Computed values

Calculations on Ag₁₁BeMg₄ (space group P4mm) with r2SCAN yield a volume of the conventional unit cell (16 atoms) of 270.1 Å³ and a volume per atom of 16.88 Å³.